{"compound": "GaMgAgSe3", "space_group": "Cm, no. 8", "system": "Ga vacancy defect, at the defect's most favorable μ limit", "method": "r2SCAN+rVV10 with HSE06 band edges", "remark": "further charges may be stable", "energy of defect formation with the Fermi level at the gap centre [eV]": 1.79}
{"compound": "BaNO3Cl", "space_group": "Pnma, no. 62", "system": "O self-interstitial, at the chemical potentials of the host's decomposition phases", "method": "r2SCAN with HSE06 band edges", "remark": "further charges may be stable", "energy of defect formation with the Fermi level at the gap centre [eV]": 1.76}
{"compound": "ordered Mg0.75Zn0.25O", "space_group": "P-43m, no. 215", "system": "Mg vacancy defect, at the defect's most favorable μ limit", "method": "r2SCAN with HSE06 band edges", "energy of defect formation with the Fermi level at the gap centre [eV]": 3.60}
{"compound": "copper zinc tin sulphide (Cu2ZnSnS4)", "space_group": "Pmn21, no. 31", "system": "interstitial H, at the defect's most favorable μ limit", "method": "r2SCAN with HSE06 band edges", "energy of defect formation with the Fermi level at the gap centre [eV]": 1.57}
{"compound": "barium monotelluride (BaTe)", "space_group": "P63/mmc, no. 194", "system": "interstitial H, at the defect's most favorable μ limit", "method": "r2SCAN+rVV10 with HSE06 band edges", "energy of defect formation with the Fermi level at the gap centre [eV]": 1.37}
{"compound": "β-silver vanadium trioxide", "space_group": "Cm, no. 8", "system": "vanadium vacancy defect, 2a position, fractional coordinates 0.87, 0, 0.3, equilibrated with the crystal's decomposition phases", "method": "r2SCAN with HSE06 band edges", "remark": "further charges may be stable", "energy of defect formation with the Fermi level at the gap centre [eV]": 3.76}
{"compound": "α-gallium(III) phosphate", "space_group": "P3121, no. 152", "system": "Ga self-interstitial, at the defect's most favorable μ limit", "method": "r2SCAN with HSE06 band edges", "remark": "further charges may be stable", "energy of defect formation with the Fermi level at the gap centre [eV]": 2.46}
{"compound": "K4GeSe4", "space_group": "P-43n, no. 218", "system": "Al atom occupying a Ge lattice site, 6c position, (x, y, z) = (0.25, 0.5, 0), growth chemical potentials minimizing the defect's E_form", "method": "r2SCAN+rVV10 with HSE06 band edges", "energy of defect formation with the Fermi level at the gap centre [eV]": 0.07}
{"compound": "SrCaO2", "space_group": "I41/amd", "system": "Ca vacancy, in the growth that favours it most", "method": "r2SCAN with HSE06 band edges", "energy of defect formation with the Fermi level at the gap centre [eV]": 0.20}
{"compound": "K2Zn(H2P2O7)2·2H2O", "space_group": "P-1, no. 2", "system": "F atom occupying an O lattice site, most favourable growth environment for this defect, position 2i, (x, y, z) = (0.05, 0.21, 0.77)", "method": "r2SCAN with HSE06 band edges", "energy of defect formation with the Fermi level at the gap centre [eV]": 1.10}
{"compound": "Sc2Mo3O12", "space_group": "Pbcn", "system": "Mg on Sc's site, in the growth that favours it most", "method": "r2SCAN with HSE06 band edges", "energy of defect formation with the Fermi level at the gap centre [eV]": 0.68}
{"compound": "spinel zinc gallium oxide", "system": "O self-interstitial, at the defect's most favorable μ limit", "method": "r2SCAN with HSE06 band edges", "energy of defect formation with the Fermi level at the gap centre [eV]": 3.60}
{"compound": "NaBS2O8", "space_group": "P2/c, no. 13", "system": "Be atom occupying a B lattice site, at the defect's most favorable μ limit", "method": "r2SCAN with HSE06 band edges", "remark": "further charges may be stable", "energy of defect formation with the Fermi level at the gap centre [eV]": -0.67}
{"compound": "Sr6CaZrB6O18", "space_group": "R-3, no. 148", "system": "N atom occupying an O lattice site, 18f (0.04, 0.16, 0.38), growth conditions giving the lowest defect formation energy", "method": "r2SCAN with HSE06 band edges", "energy of defect formation with the Fermi level at the gap centre [eV]": 1.75}
{"compound": "Sr2BN2F", "space_group": "Pnma, no. 62", "system": "F vacancy defect, at the defect's most favorable μ limit", "method": "r2SCAN with HSE06 band edges", "energy of defect formation with the Fermi level at the gap centre [eV]": -0.01}
{"compound": "C2H9BKN", "space_group": "P21/c, no. 14", "system": "O atom occupying a N lattice site, at the chemical potentials of the host's decomposition phases", "method": "r2SCAN+rVV10 with HSE06 band edges", "energy of defect formation with the Fermi level at the gap centre [eV]": 1.89}
{"compound": "Sn2As2Te5", "space_group": "P-3m1, no. 164", "system": "As vacancy defect, at the defect's most favorable μ limit", "method": "r2SCAN+rVV10 with HSE06 band edges", "remark": "Its formation energy is below zero at every Fermi level, so either the crystal takes up this defect in bulk, or a competing phase that would limit it isn't listed", "energy of defect formation with the Fermi level at the gap centre [eV]": -0.74}
{"compound": "BaIn2Se4", "space_group": "Fddd", "system": "In on Ba's site, site 8a at 0.12 0.12 0.12, in the growth that favours it most", "method": "r2SCAN+rVV10 with HSE06 band edges", "energy of defect formation with the Fermi level at the gap centre [eV]": 0.99}
{"compound": "AlGaSr2Se5", "space_group": "Cmc21, no. 36", "system": "Fe atom occupying a Ga lattice site, at the defect's most favorable μ limit", "method": "r2SCAN+rVV10 with HSE06 band edges", "energy of defect formation with the Fermi level at the gap centre [eV]": 0.36}
{"compound": "Sn2Ag3Si3P6", "space_group": "I-43m, no. 217", "system": "N atom occupying a P lattice site, at the defect's most favorable μ limit", "method": "r2SCAN with HSE06 band edges", "energy of defect formation with the Fermi level at the gap centre [eV]": 1.88}
{"compound": "ordered ZnTe0.25Se0.75", "space_group": "R3m, no. 160", "system": "Li atom occupying a Zn lattice site, under growth conditions most conducive to the defect, on the 3a site at (0, 0, 0.75)", "method": "r2SCAN+rVV10 with HSE06 band edges", "energy of defect formation with the Fermi level at the gap centre [eV]": -0.20}
{"compound": "bismuth vanadium tetraoxide (BiVO4)", "space_group": "Pbcn, no. 60", "system": "vanadium vacancy defect, at the defect's most favorable μ limit", "method": "r2SCAN with HSE06 band edges", "remark": "further charges may be stable", "energy of defect formation with the Fermi level at the gap centre [eV]": 4.29}
{"compound": "SbAsSe3", "space_group": "Pnma, no. 62", "system": "As vacancy defect, at the defect's most favorable μ limit", "method": "r2SCAN+rVV10 with HSE06 band edges", "energy of defect formation with the Fermi level at the gap centre [eV]": 0.75}
{"compound": "Cu2ZrTe3", "space_group": "C2/m", "system": "Zr vacancy, in the growth that favours it most", "method": "r2SCAN+rVV10 with HSE06 band edges", "energy of defect formation with the Fermi level at the gap centre [eV]": 1.25}
{"compound": "MgHgCd2S4", "space_group": "I-42m", "system": "S vacancy, in the growth that favours it most", "method": "r2SCAN+rVV10 with HSE06 band edges", "energy of defect formation with the Fermi level at the gap centre [eV]": 1.93}
{"compound": "Al2GeSe", "space_group": "I-42d, no. 122", "system": "F atom occupying a Se lattice site, at the defect's most favorable μ limit", "method": "r2SCAN with HSE06 band edges", "energy of defect formation with the Fermi level at the gap centre [eV]": 2.18}
{"compound": "BaZn(BO3)F", "space_group": "P-6", "system": "O on F's site, in the growth that favours it most", "method": "r2SCAN with HSE06 band edges", "energy of defect formation with the Fermi level at the gap centre [eV]": 0.20}
{"compound": "Al4Sc2Sr6O15", "space_group": "C2, no. 5", "system": "La atom occupying a Sr lattice site, 2b (0 0.94 0.5), allowed μ_i giving the lowest defect E_form", "method": "r2SCAN with HSE06 band edges", "remark": "further charges may be stable", "energy of defect formation with the Fermi level at the gap centre [eV]": -1.30}
{"compound": "MgSrBaSi2O7", "space_group": "P21, no. 4", "system": "Li atom occupying a Sr lattice site, at the defect's most favorable μ limit", "method": "r2SCAN with HSE06 band edges", "remark": "further charges may be stable", "energy of defect formation with the Fermi level at the gap centre [eV]": 0.77}
{"compound": "NaCl-type magnesium selenide", "system": "Se vacancy defect, at the defect's most favorable μ limit", "method": "r2SCAN with HSE06 band edges", "remark": "further charges may be stable", "energy of defect formation with the Fermi level at the gap centre [eV]": 0.14}
{"compound": "ordered Ba0.25Sr0.75O", "space_group": "Cmmm, no. 65", "system": "interstitial H, at the defect's most favorable μ limit", "method": "r2SCAN with HSE06 band edges", "energy of defect formation with the Fermi level at the gap centre [eV]": 0.75}
{"compound": "Zr3Sn2Se8", "space_group": "C2/m", "system": "F on Se's site, site 4i at 0.38 0 0.56, in the growth that favours it most", "method": "r2SCAN+rVV10 with HSE06 band edges", "energy of defect formation with the Fermi level at the gap centre [eV]": 0.34}